First-principles data

formula	symmetry	theory	remark	e11 [C m⁻²]	e14 [C m⁻²]	e15 [C m⁻²]	e22 [C m⁻²]	e31 [C m⁻²]	e33 [C m⁻²]
rhombohedral V3MoO6	#146	PBEsol+U	signs depend on the cell's orientation	0.21	-0.71	-0.07	-0.11	-0.38	-0.48